crystal	symmetry	theory	result
tetragonal Cs2CeS2Br2	I4/mmm, no. 139	r2SCAN+rVV10	volume of the conventional unit cell (14 atoms) 511.0 Å³
tetragonal Y4CoPd3	P4/mmm, no. 123	DFT (r2SCAN)	unit cell volume 167.8 Å³; number of formula units Z 1; volume per atom 20.98 Å³
NaHf4TiCo5Sb4Te2	P3m1	DFT (r2SCAN)	unit-cell volume (17 atoms) 334.0 Å³; volume per atom 19.65 Å³
monoclinic Mg9ScZr8N18	C2/m, no. 12	DFT (r2SCAN)	volume of the unit cell 822.2 Å³; number of atoms in the cell 72
Li2CeMoF8	P-1	r2SCAN+U	volume of the conventional unit cell 152.6 Å³; number of atoms in the cell 12
orthorhombic Rb2GeClI2Br	Immm, no. 71	vdW-DF2	unit cell volume (14 atoms) 572.4 Å³
hexagonal CaAu2Ga3	P6/mmm, no. 191	DFT (PBEsol)	volume of the conventional unit cell (Z = 1) 112.8 Å³
LiScPb2O6	R3	DFT (r2SCAN)	conventional cell volume (hexagonal axes, 30 atoms) 378.0 Å³; volume per atom 12.60 Å³
orthorhombic InAl3P3Sb	Pmm2, no. 25	AM05	cell volume (8 atoms) 189.8 Å³
CuHg2GaS4	I-4	hybrid DFT (HSE06)	cell volume V (16 atoms) 354.4 Å³
tetragonal WPt4Ag3	I4/mmm, no. 139	hybrid DFT (HSE06)	cell volume 255.5 Å³; number of atoms in the cell 16
hexagonal CsNaTe	P-6m2, no. 187	PET-OMAD-S (machine-learned potential)	cell volume V (3 atoms) 124.4 Å³
benitoite-type BaTiSi3O9	-	r2SCAN+D4	cell volume V 373.0 Å³; number of formula units Z 2
cubic SrMgTi2O6	Fm-3m, no. 225	RPBE	unit cell volume (Z = 4) 483.9 Å³; volume per atom 12.10 Å³
Hf3Fe4Ga	R-3m	rVV10	cell volume (hexagonal axes, 24 atoms) 354.3 Å³
Nb2VSnO8	Imm2	DFT (r2SCAN)	unit-cell volume (24 atoms) 279.9 Å³